trigonal holmium trihydride | r2SCAN + SOC (remark: The undoped crystal's own electrons and holes change the coefficient by 10 μV/K or more up to 10¹⁹ per cm³ at 300 K, up to 10¹⁹ at 600 K and up to 10²⁰ at 900 K, and the second set's often at heavier doping and lower temperature too. Those values hang on the gap, and on giving electrons and holes the same relaxation time. r2SCAN usually makes a gap too narrow. In the DFT code and without spin-orbit coupling, HSE06 gives these bands a gap of 0.18 eV) | Seebeck coefficient S of the undoped material at 300 K 10 μV K⁻¹ | Seebeck coefficient S of the undoped material at 600 K 12 μV K⁻¹ | Seebeck coefficient S of the undoped material at 900 K 12 μV K⁻¹
CaₓSr₁₋ₓV₄O₉ (x = 0.75) (P4/n), disordered solid solution | HSE | theoretical bandgap 3.98 eV